Calculated properties

tetragonal SnCoMg (space group P4/nmm) was studied in vdW-DF-cx+SOC, where its net magnetic moment equals 0.11 μB/formula unit. Within rev-vdW-DF2, CdCl2-type CoCl2 (space group R-3m) (remark: other calculations of this phase find no net moment) is found to have a net moment of 3.0 μB per formula unit.